First-principles data

1. BiBO₃ [#14], fluorine on the oxygen site, 4e site, x = 0.17, y = 0.62, z = 0.47, in the growth limit that most favours the defect: r2SCAN with HSE06 band edges (remark: further charges may be stable) E_form (EF at midgap) 1.21 eV
2. V2O5 [Pnma], F on O's site, site 4c at 0.29 0.25 0.88, in equilibrium with the phases into which the crystal would decompose: r2SCAN+rVV10 with HSE06 band edges E_form (EF at midgap) -0.25 eV
3. orthorhombic As₂O₅, arsenic vacancy defect, 4a position, fractional coordinates 0.12, 0.65, 0.9, equilibrated with the crystal's decomposition phases: r2SCAN with HSE06 band edges (remark: further charges may be stable) E_form (EF at midgap) 8.39 eV
4. Ag₃VSe₃S [#160], selenium vacancy defect, in the growth limit that most favours this defect: r2SCAN+rVV10 with HSE06 band edges (remark: further charges may be stable) E_form (EF at midgap) 1.51 eV